DFT results

r2SCAN+U predicts that MnSO4 (C2/c) has a magnitude of the S quadrupole coupling constant of 1.55 MHz and a highest ν<sub>NQR</sub>(S) of 0.865 MHz. r2SCAN predicts that Zr<sub>3</sub>Pd<sub>3</sub>Al<sub>2</sub> (P6<sub>3</sub>/mcm) has a magnitude of the Pd quadrupole coupling constant of 30.0 MHz, a highest ν<sub>NQR</sub>(Pd) of 8.51 MHz, an EFG V<sub>zz</sub> (Al) of 0.05 ×10²¹ V/m², an Al-site field-gradient asymmetry parameter of 0.00, a magnitude of the Al quadrupole coupling constant of 0.180 MHz and a highest ν<sub>NQR</sub>(Al) of 0.054 MHz. r2SCAN+U predicts that BiVO3F (P21/c) has a magnitude of the V quadrupole coupling constant of 9.50 MHz, a highest ν<sub>NQR</sub>(V) of 2.01 MHz, an EFG V<sub>zz</sub> (F) of 4.68 ×10²¹ V/m² and a F-site field-gradient asymmetry parameter of 0.93. r2SCAN gives BaInSn (P-6m2) a magnitude of the In quadrupole coupling constant of 44.2 MHz, a highest ν<sub>NQR</sub>(In) of 7.37 MHz, an EFG V<sub>zz</sub> (Sn) of -12.6 ×10²¹ V/m² and a Sn-site field-gradient asymmetry parameter of 0.00. r2SCAN+rVV10 gives SrLaAuTe<sub>3</sub> (Pnma) a magnitude of the La quadrupole coupling constant of 9.56 MHz and a highest ν<sub>NQR</sub>(La) of 1.83 MHz. r2SCAN+U gives InCrO3 (R-3) a magnitude of the Cr quadrupole coupling constant of 2.75 MHz, a highest ν<sub>NQR</sub>(Cr) of 1.38 MHz, an EFG V<sub>zz</sub> (O) of -4.00 ×10²¹ V/m², an O-site field-gradient asymmetry parameter of 0.61, a magnitude of the O quadrupole coupling constant of 2.48 MHz and a highest ν<sub>NQR</sub>(O) of 0.699 MHz. r2SCAN+rVV10 gives Cs2HgBe2I6 (P-1) a magnitude of the Be quadrupole coupling constant of 0.338 MHz and a highest ν<sub>NQR</sub>(Be) of 0.186 MHz. r2SCAN+rVV10 gives LiInSnCl<sub>4</sub> (P2<sub>1</sub>/m) a magnitude of the In quadrupole coupling constant of 143 MHz, a highest ν<sub>NQR</sub>(In) of 23.6 MHz, an EFG V<sub>zz</sub> (Sn) of -17.4 ×10²¹ V/m² and a Sn-site field-gradient asymmetry parameter of 0.14.